Hägg carbide (Fe5C2) by r2SCAN+DMFT at 600 K with a fixed double counting -> sensitivity of the electrical resistivity to a factor-of-ten decrease in the assumed scattering rate 10 %, DMFT power factor in the paramagnetic state at 600 K 0.0 μW/(cm K²), κe(600 K) from paramagnetic DMFT 16.0 W/m·K
a-Te60Ge25As15 by r2SCAN+rVV10 (remark: a learned potential made the glass) -> mass density 5.325 g/cm^3, E-modulus 20.893 GPa, average number of nearest neighbors per atom 2.693, average bond length d_avg 2.647 angstrom, formation energy per atom 0.071 eV per atom
Sr5Ge2N6 (C2/c), (11-1) surface, ending in Sr over N by r2SCAN -> Sr surface-atom displacement along the outward normal, referenced to the slab center 0.03 angstrom
Bi2MgO4 (C2/m), Bi_Mg center by r2SCAN with HSE06 band edges (remark: further charges may be stable) -> (1+/3+) charge transition level above the VBM 1.27 eV, (1+/3+) charge transition level below the CBM 1.96 eV, (3−/1+) charge transition level above the VBM 3.02 eV
wolframite-type MgWO4 (P2/c), F_O center, Wyckoff position 4g (0.28, 0.39, 0.06) by r2SCAN with HSE06 band edges (remark: further charges may be stable) -> free-to-bound emission linewidth at 300 K (hole capture in charge state 0) 0.69 eV
Th6Si2PTe3 (C2/m) by r2SCAN+rVV10 -> C_abs/V of a small sphere in water (400–700 nm) 13 μm²/μm³, C_abs/V of a small sphere in water (700–1350 nm) 12 μm²/μm³
ScPt2Si (Cmcm) by r2SCAN -> net magnetic moment μ 0.0 μ_B/atom
TaGe2 (P6222) by PBEsol + spin-orbit coupling -> Drude plasma energy 3.7 eV, root-mean-square Fermi velocity 0.45 ×10⁶ m/s, logarithmic average phonon frequency ω_log 16 meV, root-mean-square phonon energy ħω_2 weighted by electron–phonon coupling 18 meV, Eliashberg function moment 2∫ω α²F(ω) dω 170 meV², energy below which phonons contribute 50% of the EPC constant λ 16 meV
MgMnVF6 (P42nm) by r2SCAN + spin-orbit coupling -> orbital moment of V for c-axis magnetisation -0.026 μ_B, m_orb(V) for M ∥ a -0.027 μ_B
BaSr4O5 (C2/m) by r2SCAN -> ratio of bulk to shear moduli (K/G) 1.66, speed of sound (longitudinal) 5.51 km/s, vt 3.18 km/s, average speed of sound 3.53 km/s, ΘD 402 K, theoretical minimum κL 0.96 W/m·K
Sc2SnTe (Cmcm) by r2SCAN -> formation energy per atom -1.0 eV per atom
K2Na4Fe2O5 (P42/mnm) by r2SCAN+U -> m*_DOS (electrons) 0.67 mₑ, effective DOS Nc (T = 300 K) 1.4e+19 cm^-3, energy difference from the first conduction band to the next with the same spin 1.11 eV, hole effective mass mp* 8.7 mₑ, valence band DOS mass 12 mₑ, effective DOS Nv (T = 300 K) 1e+21 cm^-3
SrCu3Ga (Imma) by r2SCAN -> strontium 4d density of states at the Fermi energy per eV per strontium atom 0.49, copper 3d density of states at the Fermi energy per eV per copper atom 0.11, gallium 4s density of states at the Fermi energy per eV per gallium atom 0.036, gallium 4p density of states at the Fermi energy per eV per gallium atom 0.84
Li2CaPbF8 (I-4) by r2SCAN -> formation energy per atom -3.0 eV per atom
ZnO (P3m1), +2.4% strain along the [11-20] axis, no transverse cell relaxation by PET-MAD-S 1.6 (machine-learned potential) -> strain-induced change in total energy 4.585 meV atom⁻¹, tension-positive uniaxial stress 5.044 GPa
TaNbW6 (P4/mmm) by r2SCAN -> compression modulus 287 GPa
LaEr3S6 (P21/m) by r2SCAN -> average phonon frequency of the La atoms 112 cm^-1, average phonon frequency of the Er atoms 105 cm^-1, average phonon frequency of the S atoms 234 cm^-1
PdRh3Te6 (R3) by r2SCAN -> DOS at the Fermi level (SOC included) 0.53 per eV per atom
In2AlP3 (I-4m2) by r2SCAN -> constant-volume specific heat capacity at 298 K 0.376 J/g·K
TiRh2Ga (I4/mmm) by HSE06 -> compression modulus 223 GPa
WTeSe (C2/m) by r2SCAN+rVV10 -> shear modulus μ 25 GPa, E-modulus 63 GPa
hexagonal Ti (10-11)/hexagonal LiPd (10-11) interface by r2SCAN+rVV10 -> work of separation W_sep 3.24 J/m², minimum atom–atom distance between film and substrate 2.42 angstrom, work function of Ti minus that of LiPd 0.229 eV
double perovskite Ba2InTaO6 by r2SCAN -> centre of the most intense infrared absorption band 574 cm^-1, intensity of the strongest infrared line 3752 km/mol, sum of infrared (IR) band intensities 10451 km/mol, highest polar LO phonon frequency 707 cm^-1
Hg2CdS3 (Cc) by r2SCAN + spin-orbit coupling (remark: The undoped crystal's own electrons and holes change the coefficient by 10 μV/K or more up to 10¹⁹ per cm³ at 600 K and up to 10¹⁹ at 900 K, and the second set's often at heavier doping and lower temperature too. Those values, of which some even have their sign reversed, hang on the gap, and on giving electrons and holes the same relaxation time. r2SCAN usually makes a gap too narrow. HSE06 gives these bands a gap of 0.94 eV) -> undoped conductivity σ divided by scattering time τ at 300 K 0.0025 ×10¹⁸ per Ω m s, undoped conductivity σ divided by scattering time τ at 600 K 0.17 ×10¹⁸ per Ω m s, undoped conductivity σ divided by scattering time τ at 900 K 0.80 ×10¹⁸ per Ω m s
ZrW2 on Ge(110) by r2SCAN with HSE06 band edges (remark: this method failed its lab check) -> Ec − EF at the interface 0.39 eV, EF − Ev at the interface 0.26 eV
ZnGaAlTe3Se (P1) by r2SCAN+rVV10 and r2SCAN (remark: signs depend on the cell's orientation) -> piezoelectric strain tensor component d31 0.0 pC/N, piezoelectric strain tensor component d32 0.7 pC/N, piezoelectric strain tensor component d33 -0.6 pC/N, piezoelectric strain tensor component d34 0.3 pC/N, piezoelectric strain tensor component d35 0.0 pC/N, piezoelectric strain tensor component d36 -2.0 pC/N
α-Bi2O2(SeO3) by r2SCANh -> calculated VBM–CBM gap 4.2 eV
LaAu2F8 (I422) by r2SCAN -> net magnetization 0.064 T
Ti4O7 (P1) by GW (G0W0 from r2SCAN+U) -> QP weight at the VBM 0.61, renormalisation factor Z at the conduction-band minimum 0.67
AuAsTe (Pca21) by r2SCAN + spin-orbit coupling (remark: The undoped crystal's own electrons and holes change the coefficient by 10 μV/K or more up to 10¹⁸ per cm³ at 600 K and up to 10¹⁹ at 900 K, and the second set's often at heavier doping and lower temperature too. Those values, of which some even have their sign reversed, hang on the gap, and on giving electrons and holes the same relaxation time. r2SCAN usually makes a gap too narrow. HSE06 gives these bands a gap of 0.72 eV) -> intrinsic σ/τ along c at 300 K 0.00018 ×10¹⁸ per Ω m s, intrinsic σ/τ along c at 600 K 0.076 ×10¹⁸ per Ω m s, intrinsic σ/τ along c at 900 K 0.72 ×10¹⁸ per Ω m s
HfIr2In (I4/mmm) by r2SCAN -> formation energy per atom -0.8 eV per atom
a-Al2O3-SiO2-Y2O3-TiO2 (33.3 mol% SiO2, 10.3 mol% Y2O3 and 7.9 mol% TiO2, balance Al2O3) by a learned potential -> mass density 3.142 g/cm^3, atomic number density 79.785 atoms/nm³, average coordination number of the cations 4.654